DFT results

Compound  Space group  Method  Result
FeW₃(PO₄)₆  P1, triclinic  r2SCAN+U  calculated band gap 1.43 eV
SrCaCu₂Si₂  P3̄m1, trigonal  DFT-r2SCAN  DOS at EF 0.70 per eV per atom
Zr₃GeP  Cmcm, orthorhombic  DFT-r2SCAN  Zr 4d partial density of states at the Fermi level per eV per Zr atom 0.94; Ge 4s partial density of states at the Fermi level per eV per Ge atom 0.015; Ge 4p partial density of states at the Fermi level per eV per Ge atom 0.11; P 3p partial density of states at the Fermi level per eV per P atom 0.072
La₆PtSe₃S₂  C2/m, monoclinic  DFT-HSE06  calculated band gap 0.00 eV